Calculated properties

formula, space group, case, theory, workfunction [eV]
orthorhombic Mn₂FeAl (0 0 1), Imm2, "outermost layer MnAl, subsurface MnFe", DFT (r2SCAN), 4.4
rhombohedral YAl₃Ge₃ (10-11), R-3, -, DFT (r2SCAN), 4.3
C1b MnRhSb (1 1 1), -, "outermost layer Mn, subsurface Rh", DFT (r2SCAN), 3.7
trigonal Zr₄CN₃ (11-20), P-3m1, 8.0 Å film, DFT-PBEsol, 3.6
tetragonal CaPt₂Al₂ (1 1 2), I4/mmm, -, DFT (r2SCAN), 4.0
MnAl3, I4/mmm, "(101) surface, ending in half a plane of Al over Al and Mn", DFT (r2SCAN), 4.2
rhombohedral Ti₃VS₆ (11-20), R-3, -, DFT (r2SCAN), 5.1
monoclinic MnRhPdIn (1 0 0), P2₁/m, -, DFT (r2SCAN), 4.6
orthorhombic manganese aluminum (0 0 1), Pmma, "outermost layer Al, subsurface 2 Mn", DFT (r2SCAN), 4.7
B2 ScPt (1 1 1), -, "outermost layer a half-occupied layer of Pt, subsurface Sc", DFT (r2SCAN), 3.5
monoclinic Fe₁₀Si (1 0 0), C2/m, 5.0 Å film, DFT-PBEsol, 4.2
Mn2Au2OS3, P3m1, (11-20) surface, DFT (r2SCAN), 5.2
orthorhombic GdRu₂Al₁₀ (1 1 0), Cmcm, "outermost layer Al (out of 3 Al), subsurface 2 Al", DFT (r2SCAN), 4.4
triclinic Ni₁₃Pt₂ (1 2 -1), P-1, -, DFT (r2SCAN), 4.9
orthorhombic CaMnSb₃ (1 1 0), Pbcm, -, DFT (r2SCAN), 4.2
monoclinic Sr₂Al₂Si₃ (2 0 -1), C2/m, -, DFT (r2SCAN), 2.0